Simulation summary

formula & theory & work of separation per unit area [J/m^2] & smallest cross-interface atomic separation [Å] \\
\hline
Bi4Ge3O12 (100) [I-43d] on top of GeAsSe (001) [Pnna] & r2SCAN+rVV10 & 0.16 & 1.76 \\